Formula & Symmetry & Case & Theory & Remark & Result \\
\hline
NpU$_{2}$Rb$_{3}$S$_{6}$ & No. 12 & - & r²SCAN+rVV10 & - & net moment 0.83 μB per atom \\
ScNi2Sn & P63/mmc & - & r2SCAN meta-GGA & - & interband ε2 (3 eV) 15; interband ε2 (5 eV) 12 \\
RhBa$_{2}$ & No. 136 & - & HSE06 hybrid DFT & doubtful: it includes the strain energy of another functional's geometry & energy of formation -0.23 eV per atom \\
non-crystalline Si$_{0.6}$Al$_{0.4}$O$_{1.075}$N$_{0.483}$ & - & - & r²SCAN with HSE06's shift & a learned potential made the glass & calculated Tauc gap 5.347 eV; refractive index at 633 nm 1.733 \\
K2PdH4 & I4/mmm & - & r²SCAN+SOC & - & valence spin splitting 0.00 meV; valence spin splitting coefficient α 0.00 eV Å; conduction spin splitting 0.00 meV; conduction spin splitting coefficient α 0.00 eV Å \\
CoTiGe & No. 189 & - & r2SCAN meta-GGA & - & electrons per atom (filled shells, Ge 4p) 3.1; band centre from the Fermi level (filled shells, Ge 4p) -4.15 eV \\
tetragonal dimagnesium titanate & - & n-type carriers & r²SCAN+SOC & The electrons are so heavy that they may hop rather than move in bands, which the calculation assumes & highest power factor over relaxation time (300 K) 9.2 ×10¹⁰ W/(m K² s); highest power factor over relaxation time (600 K) 14 ×10¹⁰ W/(m K² s) \\
TiY$_{3}$O$_{6}$ & No. 146 & - & PBEsol+U & - & net moment 0.10 μB per atom \\
NdB3O6 & C2/c & - & r2SCAN meta-GGA & 4f levels left out & energy above hull 11 meV/atom; density 4.46 g/cm³ \\
Al$_{2}$Sr$_{5}$Sb$_{6}$ & No. 62 & Sn$_\text{Sb}$ center, site 4c at 0.5 0.25 0.91 & r²SCAN+rVV10 with HSE06 band edges & - & unpaired electrons (charge 0) 1; unpaired electrons (charge -1) 0.00 \\
Co$_{2}$P$_{3}$O$_{10}$ & No. 2 & - & r²SCAN+U & - & net moment 0.00 μB per atom \\
GaInTe$_{2}$ & No. 140 & (101) face, 13.0 Å film & DFT (PBEsol) & - & surface energy 0.40 J/m² \\